Calculated properties

When TiO2-II (Pbcn) is calculated with r²SCAN, the unit cell volume (12 atoms) is 123.2 Å³ and the volume per atom is 10.26 Å³.
When monoclinic strontium neptunium oxide Sr2Np2O7 (P2_1/m) is calculated with r2SCAN+U, the unit cell volume (Z = 2) is 342.1 Å³ and the volume per atom is 15.55 Å³.